DFT results

| compound | space group | system | method | lattice constant c [Å] | density [g/cm³] | mean distance to the nearest neighbour [Å] | shortest distance from O to its first shell of neighbours [Å] | longest distance from O to its first shell of neighbours [Å] | strain normal to the (100) plane [%] | experiment |
|---|---|---|---|---|---|---|---|---|---|---|
| rutile SnO<sub>2</sub> | P4<sub>2</sub>/mnm | +2% biaxial strain in the (100) plane | DFT (r2SCAN) | 3.272 | 6.775 | 2.062 | 2.062 | 2.090 | -2.540 | unstrained SnO2 (cassiterite, P42/mnm): density 6.99 g/cm³ (gem-quality mineral); unstrained SnO2 (rutile, P42/mnm): a = 4.737, c = 3.186 Å (low temperature) |